Computed values

Formula & Symmetry & Case & Theory & Remark & Result \\
\hline
InAl$_{2}$As$_{3}$ & Cc & As-on-Al antisite, at (0.0, 0.42, 1), Wyckoff 4a & r2SCAN+rVV10 with HSE06 band edges & - & ZPL for capture of a valence-band hole (initial charge state 0) 1.04 eV; reorganisation energy λ for hole capture by a centre of charge 0 0.14 eV; mean energy of the phonons coupled to hole capture by a centre of charge 0 28 meV; Huang–Rhys factor S (lower bound, hole capture, q = 0) 4.8; classical barrier ΔE$_{b}$ for non-radiative hole capture in the 0 charge state 1.53 eV; emission peak energy for radiative hole capture in charge state 0 0.91 eV \\
LiSr$_{2}$(CN$_{2}$)Br$_{3}$ & Fd-3m & N monovacancy & r2SCAN with HSE06 band edges & - & ZPL for capture of a valence-band hole (initial charge state 0) 4.23 eV; reorganisation energy λ for hole capture by a centre of charge 0 1.27 eV; mean energy of the phonons coupled to hole capture by a centre of charge 0 110 meV; classical barrier ΔE$_{b}$ for non-radiative hole capture in the 0 charge state 1.73 eV; emission peak energy for radiative hole capture in charge state 0 2.96 eV; free-to-bound emission linewidth at 300 K (hole capture in charge state 0) 0.89 eV \\
MgAl$_{2}$S$_{4}$ (magnesium thioaluminate) & R-3m & Be replacing Al & r2SCAN+rVV10 with HSE06 band edges & further charges may be stable & zero-phonon line (ZPL) for electron capture at q = 0 2.19 eV; d$_{FC}$ (electron capture, initial charge state 0) 0.56 eV; mean phonon energy E$_{ph}$ for capture of an electron by the 0 charge state 44 meV; lower limit on the Huang–Rhys factor for electron capture by a center of charge 0 12.7; configuration-coordinate crossing-point barrier for electron capture by the 0 charge state 1.20 eV; PL peak position for radiative electron capture by the 0 charge state 1.64 eV \\
Rb2Na3ReO6 & C2/m & interstitial Na & r2SCAN with HSE06 band edges & further charges may be stable & ZPL for capture of a valence-band hole (initial charge state 0) 2.47 eV; reorganisation energy λ for hole capture by a centre of charge 0 0.82 eV; mean energy of the phonons coupled to hole capture by a centre of charge 0 75 meV; Huang–Rhys factor S (lower bound, hole capture, q = 0) 10.9; classical barrier ΔE$_{b}$ for non-radiative hole capture in the 0 charge state 0.83 eV; emission peak energy for radiative hole capture in charge state 0 1.65 eV \\
SrZrF6 & Cmme & O on F's site, site 8m at 0 0.08 0.15 & r2SCAN with HSE06 band edges & - & zero-phonon line (ZPL) for electron capture at q = 0 5.20 eV; d$_{FC}$ (electron capture, initial charge state 0) 2.20 eV; mean phonon energy E$_{ph}$ for capture of an electron by the 0 charge state 42 meV; lower limit on the Huang–Rhys factor for electron capture by a center of charge 0 52.5; PL peak position for radiative electron capture by the 0 charge state 3.00 eV \\
AlN (aluminum nitride) & Fm-3m & Si replacing N & r2SCAN with HSE06 band edges & further charges may be stable & zero-phonon line (ZPL) for electron capture at q = 0 3.60 eV; d$_{FC}$ (electron capture, initial charge state 0) 0.80 eV; mean phonon energy E$_{ph}$ for capture of an electron by the 0 charge state 85 meV; lower limit on the Huang–Rhys factor for electron capture by a center of charge 0 9.4; configuration-coordinate crossing-point barrier for electron capture by the 0 charge state 2.45 eV; PL peak position for radiative electron capture by the 0 charge state 2.80 eV \\
Ag$_{2}$MgSnS$_{4}$ & I-4 & Sb replacing Sn & r2SCAN with HSE06 band edges & - & ZPL for capture of a valence-band hole (initial charge state 0) 1.16 eV; reorganisation energy λ for hole capture by a centre of charge 0 0.38 eV; mean energy of the phonons coupled to hole capture by a centre of charge 0 33 meV; Huang–Rhys factor S (lower bound, hole capture, q = 0) 11.8; classical barrier ΔE$_{b}$ for non-radiative hole capture in the 0 charge state 0.39 eV; emission peak energy for radiative hole capture in charge state 0 0.77 eV \\
Sr$_{5}$Mo$_{2}$N$_{7}$ & P-1 & Sr monovacancy, Wyckoff 2i, at 0.1 0.21 0.42 in direct coordinates & r2SCAN with HSE06 band edges & further charges may be stable & zero-phonon line (ZPL) for electron capture at q = -1 1.08 eV; d$_{FC}$ (electron capture, initial charge state -1) 0.45 eV; mean phonon energy E$_{ph}$ for capture of an electron by the -1 charge state 71 meV; lower limit on the Huang–Rhys factor for electron capture by a center of charge -1 6.3; configuration-coordinate crossing-point barrier for electron capture by the -1 charge state 0.22 eV; PL peak position for radiative electron capture by the -1 charge state 0.63 eV \\
chalcopyrite copper indium telluride & - & Sn replacing In & r2SCAN+rVV10 with HSE06 band edges & - & ZPL for capture of a valence-band hole (initial charge state 0) 0.64 eV; reorganisation energy λ for hole capture by a centre of charge 0 0.20 eV; mean energy of the phonons coupled to hole capture by a centre of charge 0 14 meV; Huang–Rhys factor S (lower bound, hole capture, q = 0) 14.2; classical barrier ΔE$_{b}$ for non-radiative hole capture in the 0 charge state 0.24 eV; emission peak energy for radiative hole capture in charge state 0 0.44 eV \\
BiO(IO$_{3}$) (bismuth oxide iodate) & Pca2$_{1}$ & Bi monovacancy & r2SCAN+rVV10 with HSE06 band edges & - & zero-phonon line (ZPL) for electron capture at q = +1 1.98 eV; d$_{FC}$ (electron capture, initial charge state +1) 1.58 eV; mean phonon energy E$_{ph}$ for capture of an electron by the +1 charge state 74 meV; configuration-coordinate crossing-point barrier for electron capture by the +1 charge state 0.02 eV \\
SrThBr$_{6}$ & Pmma & Th-on-Sr antisite & r2SCAN+rVV10 with HSE06 band edges & further charges may be stable & ZPL for capture of a valence-band hole (initial charge state +1) 2.81 eV; reorganisation energy λ for hole capture by a centre of charge +1 0.53 eV; mean energy of the phonons coupled to hole capture by a centre of charge +1 17 meV; Huang–Rhys factor S (lower bound, hole capture, q = +1) 30.9; classical barrier ΔE$_{b}$ for non-radiative hole capture in the +1 charge state 2.45 eV; emission peak energy for radiative hole capture in charge state +1 2.28 eV \\
SrCa(CO$_{3}$)$_{2}$ & Pmc2$_{1}$ & Sr monovacancy & r2SCAN with HSE06 band edges & further charges may be stable & zero-phonon line (ZPL) for electron capture at q = -1 4.32 eV; d$_{FC}$ (electron capture, initial charge state -1) 1.66 eV; mean phonon energy E$_{ph}$ for capture of an electron by the -1 charge state 83 meV; configuration-coordinate crossing-point barrier for electron capture by the -1 charge state 1.07 eV; PL peak position for radiative electron capture by the -1 charge state 2.66 eV; full width at half maximum of the emission band at 300 K for electron capture at charge -1 0.91 eV \\
YAP (yttrium orthoaluminate) & - & Al interstitial & HSE & further charges may be stable & ZPL for capture of a valence-band hole (initial charge state +2) 4.72 eV; reorganisation energy λ for hole capture by a centre of charge +2 1.95 eV; emission peak energy for radiative hole capture in charge state +2 2.77 eV; free-to-bound emission linewidth at 300 K (hole capture in charge state +2) 0.85 eV \\
HfTiO$_{4}$ (hafnium titanate) & P2/c & Nb replacing Ti & r2SCAN with HSE06 band edges & further charges may be stable & ZPL for capture of a valence-band hole (initial charge state 0) 3.84 eV; reorganisation energy λ for hole capture by a centre of charge 0 0.82 eV; mean energy of the phonons coupled to hole capture by a centre of charge 0 82 meV; Huang–Rhys factor S (lower bound, hole capture, q = 0) 9.9; emission peak energy for radiative hole capture in charge state 0 3.02 eV \\
Ga$_{4}$SiO$_{8}$ & C2/m & Al replacing Si & r2SCAN with HSE06 band edges & further charges may be stable & zero-phonon line (ZPL) for electron capture at q = 0 3.35 eV; d$_{FC}$ (electron capture, initial charge state 0) 1.27 eV; mean phonon energy E$_{ph}$ for capture of an electron by the 0 charge state 69 meV; lower limit on the Huang–Rhys factor for electron capture by a center of charge 0 18.5; configuration-coordinate crossing-point barrier for electron capture by the 0 charge state 0.85 eV; PL peak position for radiative electron capture by the 0 charge state 2.08 eV \\
Ca2GeSiN4 & I-4 & Ge vacancy & r2SCAN with HSE06 band edges & further charges may be stable & zero-phonon line (ZPL) for electron capture at q = -3 2.31 eV; d$_{FC}$ (electron capture, initial charge state -3) 0.78 eV; mean phonon energy E$_{ph}$ for capture of an electron by the -3 charge state 64 meV; configuration-coordinate crossing-point barrier for electron capture by the -3 charge state 0.75 eV; PL peak position for radiative electron capture by the -3 charge state 1.53 eV; full width at half maximum of the emission band at 300 K for electron capture at charge -3 0.57 eV \\
CsAsSe$_{2}$ & Pbca & Br replacing Se, Wyckoff position 8c at (0.14, 0.03, 0.42) & r2SCAN+rVV10 with HSE06 band edges & - & zero-phonon line (ZPL) for electron capture at q = +1 1.21 eV; d$_{FC}$ (electron capture, initial charge state +1) 0.74 eV; mean phonon energy E$_{ph}$ for capture of an electron by the +1 charge state 18 meV; lower limit on the Huang–Rhys factor for electron capture by a center of charge +1 40.3; configuration-coordinate crossing-point barrier for electron capture by the +1 charge state 0.08 eV; PL peak position for radiative electron capture by the +1 charge state 0.48 eV \\
indium vanadate-V & - & H at an interstitial site & r2SCAN with HSE06 band edges & - & ZPL for capture of a valence-band hole (initial charge state 0) 2.39 eV; reorganisation energy λ for hole capture by a centre of charge 0 0.59 eV; mean energy of the phonons coupled to hole capture by a centre of charge 0 76 meV; Huang–Rhys factor S (lower bound, hole capture, q = 0) 7.8; classical barrier ΔE$_{b}$ for non-radiative hole capture in the 0 charge state 1.37 eV; emission peak energy for radiative hole capture in charge state 0 1.80 eV \\
Ca$_{2}$PtSnO$_{6}$ & P2$_{1}$/c & Er replacing Ca & r2SCAN with HSE06 band edges & further charges may be stable & ZPL for capture of a valence-band hole (initial charge state 0) 2.21 eV; reorganisation energy λ for hole capture by a centre of charge 0 0.81 eV; mean energy of the phonons coupled to hole capture by a centre of charge 0 61 meV; Huang–Rhys factor S (lower bound, hole capture, q = 0) 13.3; classical barrier ΔE$_{b}$ for non-radiative hole capture in the 0 charge state 0.60 eV; emission peak energy for radiative hole capture in charge state 0 1.40 eV \\
Ca$_{3}$AlN$_{3}$ & P2$_{1}$/c & Ca monovacancy, on the 4e position, fractional coordinates 0.35, 0.72, 0.8 & r2SCAN with HSE06 band edges & - & zero-phonon line (ZPL) for electron capture at q = -1 2.81 eV; d$_{FC}$ (electron capture, initial charge state -1) 0.60 eV; mean phonon energy E$_{ph}$ for capture of an electron by the -1 charge state 54 meV; lower limit on the Huang–Rhys factor for electron capture by a center of charge -1 11.2; configuration-coordinate crossing-point barrier for electron capture by the -1 charge state 2.01 eV; PL peak position for radiative electron capture by the -1 charge state 2.20 eV \\
InBr$_{3}$ (indium(III) bromide) & R-3 & Zr replacing In & r2SCAN+rVV10 with HSE06 band edges & - & ZPL for capture of a valence-band hole (initial charge state 0) 2.97 eV; reorganisation energy λ for hole capture by a centre of charge 0 0.48 eV; mean energy of the phonons coupled to hole capture by a centre of charge 0 19 meV; Huang–Rhys factor S (lower bound, hole capture, q = 0) 25.0; classical barrier ΔE$_{b}$ for non-radiative hole capture in the 0 charge state 3.17 eV; emission peak energy for radiative hole capture in charge state 0 2.48 eV \\
RbBS$_{3}$ & P2$_{1}$/c & H at an interstitial site & r2SCAN with HSE06 band edges & - & zero-phonon line (ZPL) for electron capture at q = 0 1.89 eV; d$_{FC}$ (electron capture, initial charge state 0) 0.75 eV; mean phonon energy E$_{ph}$ for capture of an electron by the 0 charge state 47 meV; lower limit on the Huang–Rhys factor for electron capture by a center of charge 0 16.1; configuration-coordinate crossing-point barrier for electron capture by the 0 charge state 0.43 eV; PL peak position for radiative electron capture by the 0 charge state 1.14 eV \\
HfZrO$_{4}$ (HZO) & P-1 & Hf interstitial & DD-RSH-CAM & further charges may be stable & ZPL for capture of a valence-band hole (initial charge state +3) 3.81 eV; reorganisation energy λ for hole capture by a centre of charge +3 0.96 eV; emission peak energy for radiative hole capture in charge state +3 2.85 eV; free-to-bound emission linewidth at 300 K (hole capture in charge state +3) 0.64 eV \\
Rb$_{2}$SeI$_{2}$Cl$_{4}$ & I4/m & S replacing Cl & r2SCAN+rVV10 with HSE06 band edges & - & zero-phonon line (ZPL) for electron capture at q = 0 0.80 eV; d$_{FC}$ (electron capture, initial charge state 0) 0.78 eV; mean phonon energy E$_{ph}$ for capture of an electron by the 0 charge state 19 meV; lower limit on the Huang–Rhys factor for electron capture by a center of charge 0 40.4; configuration-coordinate crossing-point barrier for electron capture by the 0 charge state 0.00 eV \\
Ga$_{5}$As$_{3}$S$_{3}$ & Pmm2 & O replacing As, Wyckoff position 1c at (0.5, 0, 0.26) & r2SCAN with HSE06 band edges & - & zero-phonon line (ZPL) for electron capture at q = 0 0.93 eV; d$_{FC}$ (electron capture, initial charge state 0) 0.70 eV; mean phonon energy E$_{ph}$ for capture of an electron by the 0 charge state 14 meV; lower limit on the Huang–Rhys factor for electron capture by a center of charge 0 50.6; configuration-coordinate crossing-point barrier for electron capture by the 0 charge state 0.02 eV \\
cubic scandium(III) oxide & - & N replacing O & r2SCAN with HSE06 band edges & further charges may be stable & zero-phonon line (ZPL) for electron capture at q = 0 3.54 eV; d$_{FC}$ (electron capture, initial charge state 0) 1.13 eV; mean phonon energy E$_{ph}$ for capture of an electron by the 0 charge state 62 meV; lower limit on the Huang–Rhys factor for electron capture by a center of charge 0 18.1; PL peak position for radiative electron capture by the 0 charge state 2.41 eV \\
monoclinic calcium gallate & - & N replacing O, on the 4e position, fractional coordinates 0.14, 0.74, 0.07 & r2SCAN with HSE06 band edges & - & ZPL for capture of a valence-band hole (initial charge state -1) 2.93 eV; reorganisation energy λ for hole capture by a centre of charge -1 1.13 eV; mean energy of the phonons coupled to hole capture by a centre of charge -1 52 meV; Huang–Rhys factor S (lower bound, hole capture, q = -1) 21.6; classical barrier ΔE$_{b}$ for non-radiative hole capture in the -1 charge state 0.72 eV; emission peak energy for radiative hole capture in charge state -1 1.80 eV \\
InSb2S4Cl & C2/m & In on Sb's site, site 4i at 0.45 0 0.22 & r2SCAN+rVV10 with HSE06 band edges & further charges may be stable & ZPL for capture of a valence-band hole (initial charge state -2) 1.60 eV; reorganisation energy λ for hole capture by a centre of charge -2 0.62 eV; mean energy of the phonons coupled to hole capture by a centre of charge -2 20 meV; Huang–Rhys factor S (lower bound, hole capture, q = -2) 30.3; classical barrier ΔE$_{b}$ for non-radiative hole capture in the -2 charge state 0.38 eV; emission peak energy for radiative hole capture in charge state -2 0.98 eV \\
monoclinic lanthanum tantalate & - & Zr replacing La & r2SCAN with HSE06 band edges & further charges may be stable & zero-phonon line (ZPL) for electron capture at q = +2 4.03 eV; d$_{FC}$ (electron capture, initial charge state +2) 1.18 eV; mean phonon energy E$_{ph}$ for capture of an electron by the +2 charge state 58 meV; PL peak position for radiative electron capture by the +2 charge state 2.86 eV; full width at half maximum of the emission band at 300 K for electron capture at charge +2 0.69 eV \\
BaMg$_{3}$TiN$_{4}$ & Cm & Al replacing Ti & r2SCAN with HSE06 band edges & further charges may be stable & zero-phonon line (ZPL) for electron capture at q = 0 2.87 eV; d$_{FC}$ (electron capture, initial charge state 0) 0.44 eV; mean phonon energy E$_{ph}$ for capture of an electron by the 0 charge state 56 meV; lower limit on the Huang–Rhys factor for electron capture by a center of charge 0 7.9; configuration-coordinate crossing-point barrier for electron capture by the 0 charge state 3.31 eV; PL peak position for radiative electron capture by the 0 charge state 2.42 eV \\
BaZnSnS$_{4}$ & Fdd2 & K replacing Ba, at (0, 0, 0.5), Wyckoff 8a & r2SCAN+rVV10 with HSE06 band edges & further charges may be stable & zero-phonon line (ZPL) for electron capture at q = 0 2.82 eV; d$_{FC}$ (electron capture, initial charge state 0) 0.61 eV; mean phonon energy E$_{ph}$ for capture of an electron by the 0 charge state 26 meV; lower limit on the Huang–Rhys factor for electron capture by a center of charge 0 23.3; configuration-coordinate crossing-point barrier for electron capture by the 0 charge state 2.02 eV; PL peak position for radiative electron capture by the 0 charge state 2.21 eV \\
t-zirconium oxide & - & Ni replacing Zr & r2SCAN with HSE06 band edges & further charges may be stable & zero-phonon line (ZPL) for electron capture at q = -1 3.39 eV; d$_{FC}$ (electron capture, initial charge state -1) 1.00 eV; mean phonon energy E$_{ph}$ for capture of an electron by the -1 charge state 54 meV; lower limit on the Huang–Rhys factor for electron capture by a center of charge -1 18.4; configuration-coordinate crossing-point barrier for electron capture by the -1 charge state 1.43 eV; PL peak position for radiative electron capture by the -1 charge state 2.39 eV \\